Calculated properties

formula & symmetry & observed & method & result \\
\hline
Na3Li3Sc2F12 & Ia-3d & - & DFT-r2SCAN & distance to the next valence band 0.00 eV \\
LiTaO$_3$ & C2/m & LiTaO3 (hexagonal, R3c): formation enthalpy = -1419.2 kJ/mol, or -2.9418 eV/atom (298 K) & DFT-r2SCAN & formation energy -2.88 eV per atom \\